Calculated properties

When TlLa$_3$O$_6$ [R$\bar{3}$] is calculated with r2SCAN meta-GGA, the unit cell volume (hexagonal axes, 60 atoms) is 1049 Å³. We ran rev-vdW-DF2 on Zn2CdHgS4 [P-42m] and found that its cell volume is 183.9 Å³, its number of formula units Z is 1 and its volume per atom is 22.99 Å³. We ran vdW-DF-cx on MgNi$_2$Al [P6$_3$/mmc] and found that its unit cell volume is 110.3 Å³ and its number of atoms in the cell is 8. We ran r2SCAN meta-GGA on NpAsSe [P4/nmm] and found that its conventional cell volume (6 atoms) is 138.9 Å³. We ran SevenNet-0 (machine-learned potential) on Au$_3$AgIn$_3$Sb$_2$ [C222$_1$] and found that its volume of the conventional unit cell is 897.5 Å³, its number of atoms in the cell is 36 and its volume per atom is 24.93 Å³. We ran r2SCAN meta-GGA on MgPt$_7$ [Fm$\bar{3}$m] and found that its cell volume is 487.0 Å³ and its number of formula units Z is 4. We ran r²SCAN+U on Ni19FeO20 [P-1] and found that its unit cell volume is 736.0 Å³ and its number of formula units Z is 2. We ran HISS on Cu₂HgSnTe₄ [#121] and found that its cell volume (Z = 2) is 480.5 Å³.